Simulation summary

Q: What does r²SCAN+rVV10 give for orthorhombic MnAl2Te4 (Pnma)?
A: The field gradient Vzz (Mn) is -1.13 ×10²¹ V/m², the field gradient's asymmetry (Mn) is 0.32, the quadrupole coupling size (Mn) is 9.04 MHz and the highest NQR line (Mn) is 2.66 MHz.

Q: What does r2SCAN meta-GGA give for monoclinic Y2ScHfP4 (P2/m)?
A: The field gradient Vzz (Sc) is 0.39 ×10²¹ V/m², the field gradient's asymmetry (Sc) is 0.68, the quadrupole coupling size (Sc) is 2.08 MHz, the highest NQR line (Sc) is 0.425 MHz, the field gradient Vzz (Hf) is 2.69 ×10²¹ V/m² and the field gradient's asymmetry (Hf) is 0.83.

Task: estimate the r2SCAN meta-GGA result for hexagonal Zr3ZnC2 (P6_3/mmc).
Answer: field gradient Vzz (Zn) -11.3 ×10²¹ V/m², field gradient's asymmetry (Zn) 0.00, quadrupole coupling size (Zn) 33.2 MHz, highest NQR line (Zn) 9.96 MHz, field gradient Vzz (C) 0.34 ×10²¹ V/m² and field gradient's asymmetry (C) 0.00

Task: estimate the r2SCAN meta-GGA result for hexagonal Hf2CAs (P6_3/mmc).
Answer: field gradient Vzz (Hf) -2.37 ×10²¹ V/m², field gradient's asymmetry (Hf) 0.00, quadrupole coupling size (Hf) 193 MHz, highest NQR line (Hf) 41.4 MHz, field gradient Vzz (C) 0.12 ×10²¹ V/m² and field gradient's asymmetry (C) 0.00

Task: estimate the r2SCAN meta-GGA result for YWB3 (P21/m).
Answer: field gradient Vzz (Y) 4.47 ×10²¹ V/m², field gradient's asymmetry (Y) 0.27, field gradient Vzz (W) -10.6 ×10²¹ V/m² and field gradient's asymmetry (W) 0.55

Task: estimate the r²SCAN+rVV10 result for tetragonal RbMg4Sb2As (P4/mmm).
Answer: field gradient Vzz (As) -2.76 ×10²¹ V/m², field gradient's asymmetry (As) 0.00, quadrupole coupling size (As) 20.7 MHz and highest NQR line (As) 10.4 MHz

Task: estimate the r²SCAN+rVV10 result for orthorhombic Cs2PtSe2 (Immm).
Answer: field gradient Vzz (Cs) 8.12 ×10²¹ V/m², field gradient's asymmetry (Cs) 0.94, quadrupole coupling size (Cs) 0.673 MHz, highest NQR line (Cs) 0.131 MHz, field gradient Vzz (Se) -24.3 ×10²¹ V/m² and field gradient's asymmetry (Se) 0.45

Q: What does r2SCAN meta-GGA give for tetragonal HfZrBi (P4/nmm)?
A: The field gradient Vzz (Hf) is 10.2 ×10²¹ V/m², the field gradient's asymmetry (Hf) is 0.00, the quadrupole coupling size (Hf) is 833 MHz, the highest NQR line (Hf) is 179 MHz, the field gradient Vzz (Zr) is -7.47 ×10²¹ V/m² and the field gradient's asymmetry (Zr) is 0.00.